Simulation summary

According to PBEsol, LiYbAg2P2 (space group P-3m1) has a theoretical band gap of 0.00 eV.

At the r2SCAN level, Zr3IrPt2Al3 (space group P-62m, #189) shows a shear modulus of 43.8 GPa, a Young's modulus of 121 GPa, a Poisson ratio of 0.38, a density of 9.80 g/cm³, a hydrostatic bulk modulus of 167 GPa and a universal anisotropy index of 1.5.